[r2SCAN+rVV10] La2Co2GeSi [P4mm] (remark: other calculations of this phase find no net moment): magnetic moment per formula unit = 1.01 μB
[HSE06] TiCo2Sn [P4/mmm, no. 123] (remark: doubtful; other calculations of this phase find no net moment): magnetic moment per formula unit = 2.06 μB
[r2SCAN+rVV10] MgMnCo3Ge [P6_3mc, no. 186]: magnetic moment per formula unit = 8.7 μB
[r²SCAN] BiReO4 [Cmcm, no. 63]: magnetic moment per formula unit = 0.00 μB
[r2SCAN+rVV10] Pd2Ag3 [Immm, no. 71]: magnetic moment per formula unit = 0.00 μB
[r²SCAN] TmMg4Ir4 [I4/m, no. 87] (remark: 4f moments left out): magnetic moment per formula unit = 0.00 μB
[r²SCAN] Th2Np2N7 [Fd-3m, no. 227]: magnetic moment per formula unit = 1.00 μB
[r2SCAN+U] MnO2 [Pa-3, no. 205]: magnetic moment per formula unit = 0.00 μB
[r²SCAN] NiPd4Al [Cmmm, no. 65]: magnetic moment per formula unit = 0.00 μB
[r²SCAN] Na2Te [Fm-3m, no. 225]: magnetic moment per formula unit = 0.00 μB
[r²SCAN] YIn3N4 [Cm, no. 8]: magnetic moment per formula unit = 0.00 μB
[r²SCAN] BaGdZn2Ge2 [P6_3/mmc, no. 194]: magnetic moment per formula unit = 0.00 μB
[r²SCAN] CrPbS2 [R-3m] (remark: another spin order may be lower): magnetic moment per formula unit = 2.88 μB
[WC] antiperovskite Fe3AlC: magnetic moment per formula unit = 3.01 μB
[r²SCAN] TiAu5Cd [Cm, no. 8]: magnetic moment per formula unit = 0.00 μB
[r²SCAN] Sc2Pt6Zn11 [R-3m]: magnetic moment per formula unit = 0.00 μB